Simulation summary

crystal; symmetry; method; result
Pd3Al2; I4/mmm; r2SCAN; "unscreened intraband plasma energy 7.08 eV; minimum unscreened plasma energy over polarizations 5.67 eV; lowest plasmon energy ħω_pl 17.50 eV; −Re(ε)/Im(ε) at a wavelength of 633 nm 1.4; αs (opaque sample) 28 %; light transmittance τv of a 10 nm layer 50 %"
Sr2PtGa7; P-4m2; r2SCAN; "unscreened intraband plasma energy 5.05 eV; minimum unscreened plasma energy over polarizations 3.36 eV; lowest plasmon energy ħω_pl 13.03 eV; −Re(ε)/Im(ε) at a wavelength of 633 nm 0.01; αs (opaque sample) 38 %; light transmittance τv of a 10 nm layer 18 %"
Sc2Ni3Ge; P6_3/mmc; r2SCAN; "unscreened intraband plasma energy 3.03 eV; minimum unscreened plasma energy over polarizations 2.33 eV; lowest plasmon energy ħω_pl 15.86 eV; −Re(ε)/Im(ε) at a wavelength of 633 nm 0.05; αs (opaque sample) 41 %; light transmittance τv of a 10 nm layer 22 %"
Zr3Rh5Si2; P4/mbm; r2SCAN; "unscreened intraband plasma energy 3.95 eV; minimum unscreened plasma energy over polarizations 2.00 eV; lowest plasmon energy ħω_pl 18.64 eV; αs (opaque sample) 46 %; light transmittance τv of a 10 nm layer 22 %; spectral width of the hyperbolic regime 0.00 eV"
Zr3Ni4Al2; C2/m; r2SCAN; "unscreened intraband plasma energy 3.28 eV; minimum unscreened plasma energy over polarizations 2.61 eV; lowest plasmon energy ħω_pl 15.46 eV; −Re(ε)/Im(ε) at a wavelength of 633 nm 0.14; αs (opaque sample) 41 %; light transmittance τv of a 10 nm layer 25 %"
ordered Y2BiTe0.5Se0.5; P2/m; r²SCAN+rVV10; "unscreened intraband plasma energy 3.86 eV; lowest plasmon energy ħω_pl 15.50 eV; αs (opaque sample) 60 %; light transmittance τv of a 10 nm layer 47 %; spectral width of the hyperbolic regime 0.00 eV; mean imaginary dielectric constant ε₂ due to interband transitions at wavelengths of 800 to 2500 nm 5.6"
Hf3Ru3GeSi2; P-62m; r2SCAN; "unscreened intraband plasma energy 4.03 eV; minimum unscreened plasma energy over polarizations 2.17 eV; lowest plasmon energy ħω_pl 20.87 eV; αs (opaque sample) 45 %; light transmittance τv of a 10 nm layer 20 %; spectral width of the hyperbolic regime 0.36 eV"
Y3Rh9Sn3P2; P-62m; r2SCAN; "unscreened intraband plasma energy 3.29 eV; minimum unscreened plasma energy over polarizations 1.80 eV; lowest plasmon energy ħω_pl 17.81 eV; αs (opaque sample) 45 %; light transmittance τv of a 10 nm layer 26 %; spectral width of the hyperbolic regime 0.00 eV"
YSnS; P4/nmm; r2SCAN; "unscreened intraband plasma energy 5.41 eV; minimum unscreened plasma energy over polarizations 1.87 eV; lowest plasmon energy ħω_pl 16.30 eV; αs (opaque sample) 48 %; spectral width of the hyperbolic regime 0.74 eV"
SrLa2Au2; P4/mbm; r2SCAN; "unscreened intraband plasma energy 2.67 eV; minimum unscreened plasma energy over polarizations 2.61 eV; lowest plasmon energy ħω_pl 11.17 eV; −Re(ε)/Im(ε) at a wavelength of 633 nm 0.65; αs (opaque sample) 38 %; light transmittance τv of a 10 nm layer 39 %"
La2NiPt3As4; P-4m2; r2SCAN; "unscreened intraband plasma energy 3.74 eV; minimum unscreened plasma energy over polarizations 2.51 eV; lowest plasmon energy ħω_pl 15.38 eV; αs (opaque sample) 47 %; light transmittance τv of a 10 nm layer 30 %; spectral width of the hyperbolic regime 0.00 eV"
Ba2Ga3Sn; Fmmm; r2SCAN; "unscreened intraband plasma energy 1.64 eV; minimum unscreened plasma energy over polarizations 1.29 eV; lowest plasmon energy ħω_pl 10.60 eV; αs (opaque sample) 55 %; light transmittance τv of a 10 nm layer 35 %; spectral width of the hyperbolic regime 0.00 eV"